Compound; Space group; Theory; Energy of the self-trapped electron level below the conduction band edge [eV]; Electron self-trapping energy [eV]
LaYO2(O2); Cm, monoclinic; r2SCAN meta-GGA; 4.33; 2.80